Calculated properties

[r2SCAN] Co₃Ti₂Zr₃ [Cmcm, #63]: formation energy relative to the convex hull = 97 meV per atom, atomisation energy per atom = 5.26 eV atom⁻¹, density of states at the Fermi level = 0.91 per eV per atom, bare electronic specific heat coefficient γ = 17.20 mJ/(mol K²), crystallographic density D_x = 6.84 g cm⁻³
[r2SCAN] Ca₃N₆Np₂Pa [C2/m, #12]: formation energy relative to the convex hull = 20 meV per atom, atomisation energy per atom = 5.76 eV atom⁻¹, density of states at the Fermi level = 0.17 per eV per atom, bare electronic specific heat coefficient γ = 4.9 mJ/(mol K²), crystallographic density D_x = 8.13 g cm⁻³, spin-orbit-corrected formation energy per atom = -1.593 eV atom⁻¹
[r2SCAN] Bi₃CuPd₁₂ [P4/mmm, #123]: formation energy relative to the convex hull = 10 meV per atom, atomisation energy per atom = 3.95 eV atom⁻¹, density of states at the Fermi level = 0.43 per eV per atom, bare electronic specific heat coefficient γ = 16.3 mJ/(mol K²), crystallographic density D_x = 12.4 g cm⁻³, spin-orbit-corrected formation energy per atom = -0.156 eV atom⁻¹
[r2SCAN] In₂PdRh₂Sc₅ [P4/mbm, #127]: formation energy relative to the convex hull = 111 meV per atom, atomisation energy per atom = 4.73 eV atom⁻¹, density of states at the Fermi level = 0.64 per eV per atom, bare electronic specific heat coefficient γ = 15.0 mJ/(mol K²), crystallographic density D_x = 6.30 g cm⁻³
[r2SCAN] MgSi [Cmcm, #63]: formation energy relative to the convex hull = 144 meV per atom, atomisation energy per atom = 3.20 eV atom⁻¹, density of states at the Fermi level = 0.31 per eV per atom, bare electronic specific heat coefficient γ = 1.46 mJ/(mol K²), crystallographic density D_x = 2.34 g cm⁻³
[r2SCAN] Au₂La₂Zn [C2/m, #12]: formation energy relative to the convex hull = 40 meV per atom, atomisation energy per atom = 3.99 eV atom⁻¹, density of states at the Fermi level = 0.87 per eV per atom, bare electronic specific heat coefficient γ = 10.25 mJ/(mol K²), crystallographic density D_x = 9.80 g cm⁻³, spin-orbit-corrected formation energy per atom = -0.782 eV atom⁻¹
[r2SCAN] Pt₂Si₂Sr [P4/nmm, #129]: formation energy relative to the convex hull = 29 meV per atom, atomisation energy per atom = 5.47 eV atom⁻¹, density of states at the Fermi level = 0.41 per eV per atom, bare electronic specific heat coefficient γ = 4.85 mJ/(mol K²), crystallographic density D_x = 9.68 g cm⁻³, spin-orbit-corrected formation energy per atom = -0.961 eV atom⁻¹
[r2SCAN] PtSbV₆ [Pm3̄, #200]: formation energy relative to the convex hull = 63 meV per atom, atomisation energy per atom = 4.85 eV atom⁻¹, density of states at the Fermi level = 0.98 per eV per atom, bare electronic specific heat coefficient γ = 18.48 mJ/(mol K²), crystallographic density D_x = 8.98 g cm⁻³, spin-orbit-corrected formation energy per atom = -0.327 eV atom⁻¹
[r2SCAN] Al₃RuSc [Pm3̄m, #221]: formation energy relative to the convex hull = 6 meV per atom, atomisation energy per atom = 4.91 eV atom⁻¹, density of states at the Fermi level = 0.28 per eV per atom, bare electronic specific heat coefficient γ = 3.35 mJ/(mol K²), crystallographic density D_x = 4.67 g cm⁻³
[r2SCAN] CoGa₂Ni₅ [Pbam, #55]: formation energy relative to the convex hull = 35 meV per atom, atomisation energy per atom = 4.44 eV atom⁻¹, density of states at the Fermi level = 0.56 per eV per atom, bare electronic specific heat coefficient γ = 10.64 mJ/(mol K²), crystallographic density D_x = 9.12 g cm⁻³
[r2SCAN] Na3Pu2TaN6 [C2/m]: formation energy relative to the convex hull = 10 meV per atom, atomisation energy per atom = 4.86 eV atom⁻¹, density of states at the Fermi level = 0.13 per eV per atom, bare electronic specific heat coefficient γ = 3.7 mJ/(mol K²), crystallographic density D_x = 8.34 g cm⁻³, spin-orbit-corrected formation energy per atom = -1.043 eV atom⁻¹
[r2SCAN] Fe₄MoV₅ [P4/mmm, #123]: formation energy relative to the convex hull = 57 meV per atom, atomisation energy per atom = 4.82 eV atom⁻¹, density of states at the Fermi level = 0.68 per eV per atom, bare electronic specific heat coefficient γ = 16.1 mJ/(mol K²), crystallographic density D_x = 7.28 g cm⁻³
[r2SCAN] La5RhAu2 [Pbam]: formation energy relative to the convex hull = 13 meV per atom, atomisation energy per atom = 4.69 eV atom⁻¹, density of states at the Fermi level = 1.01 per eV per atom, bare electronic specific heat coefficient γ = 18.96 mJ/(mol K²), crystallographic density D_x = 8.27 g cm⁻³, spin-orbit-corrected formation energy per atom = -0.713 eV atom⁻¹
[r2SCAN] CdEuPt [Pnma, #62]: formation energy relative to the convex hull = 0.0 meV per atom, atomisation energy per atom = 3.81 eV atom⁻¹, density of states at the Fermi level = 0.58 per eV per atom, bare electronic specific heat coefficient γ = 4.08 mJ/(mol K²), crystallographic density D_x = 11.03 g cm⁻³, spin-orbit-corrected formation energy per atom = -0.810 eV atom⁻¹
[r2SCAN] B₂La₃Ni₇ [R3̄m, #166]: formation energy relative to the convex hull = 43 meV per atom, atomisation energy per atom = 5.09 eV atom⁻¹, density of states at the Fermi level = 0.69 per eV per atom, bare electronic specific heat coefficient γ = 19.4 mJ/(mol K²), crystallographic density D_x = 8.31 g cm⁻³
[r2SCAN] BaCa3Ni [Pm-3m]: formation energy relative to the convex hull = 40 meV per atom, atomisation energy per atom = 2.60 eV atom⁻¹, density of states at the Fermi level = 0.59 per eV per atom, bare electronic specific heat coefficient γ = 6.90 mJ/(mol K²), crystallographic density D_x = 2.81 g cm⁻³
[r2SCAN+rVV10] PtRh₃Se₈ [C2/m, #12]: formation energy relative to the convex hull = 47 meV per atom, atomisation energy per atom = 4.22 eV atom⁻¹, density of states at the Fermi level = 0.45 per eV per atom, bare electronic specific heat coefficient γ = 12.7 mJ/(mol K²), crystallographic density D_x = 8.00 g cm⁻³, spin-orbit-corrected formation energy per atom = -0.457 eV atom⁻¹
[r2SCAN] In3Ga2Sn3 [P-1]: formation energy relative to the convex hull = 118 meV per atom, atomisation energy per atom = 2.71 eV atom⁻¹, density of states at the Fermi level = 0.42 per eV per atom, bare electronic specific heat coefficient γ = 7.84 mJ/(mol K²), crystallographic density D_x = 6.79 g cm⁻³, spin-orbit-corrected formation energy per atom = 0.120 eV atom⁻¹
[r2SCAN] CsPb(CO3)2 [C2/c]: formation energy relative to the convex hull = 53 meV per atom, atomisation energy per atom = 5.06 eV atom⁻¹, density of states at the Fermi level = 0.24 per eV per atom, bare electronic specific heat coefficient γ = 5.7 mJ/(mol K²), crystallographic density D_x = 4.72 g cm⁻³, spin-orbit-corrected formation energy per atom = -1.451 eV atom⁻¹
[r2SCAN] CrGa₄V₄ [I4/mmm, #139]: formation energy relative to the convex hull = 85 meV per atom, atomisation energy per atom = 3.91 eV atom⁻¹, density of states at the Fermi level = 0.57 per eV per atom, bare electronic specific heat coefficient γ = 12.15 mJ/(mol K²), crystallographic density D_x = 7.07 g cm⁻³
[r2SCAN] Sc6NS2 [P21/c]: formation energy relative to the convex hull = 81 meV per atom, atomisation energy per atom = 5.23 eV atom⁻¹, density of states at the Fermi level = 0.75 per eV per atom, bare electronic specific heat coefficient γ = 15.84 mJ/(mol K²), crystallographic density D_x = 3.56 g cm⁻³
[r2SCAN] Au₂PdSn [I4̄m2, #119]: formation energy relative to the convex hull = 85 meV per atom, atomisation energy per atom = 3.72 eV atom⁻¹, density of states at the Fermi level = 0.40 per eV per atom, bare electronic specific heat coefficient γ = 3.72 mJ/(mol K²), crystallographic density D_x = 14.41 g cm⁻³, spin-orbit-corrected formation energy per atom = -0.164 eV atom⁻¹
[r2SCAN] Al₄C₆HfZr₂ [R3̄m, #166]: formation energy relative to the convex hull = 29 meV per atom, atomisation energy per atom = 6.58 eV atom⁻¹, density of states at the Fermi level = 0.14 per eV per atom, bare electronic specific heat coefficient γ = 4.4 mJ/(mol K²), crystallographic density D_x = 5.72 g cm⁻³, spin-orbit-corrected formation energy per atom = -0.593 eV atom⁻¹
[r2SCAN] In₇Pt₂Y [I4/mmm, #139]: formation energy relative to the convex hull = 59 meV per atom, atomisation energy per atom = 3.76 eV atom⁻¹, density of states at the Fermi level = 0.37 per eV per atom, bare electronic specific heat coefficient γ = 8.8 mJ/(mol K²), crystallographic density D_x = 9.17 g cm⁻³, spin-orbit-corrected formation energy per atom = -0.517 eV atom⁻¹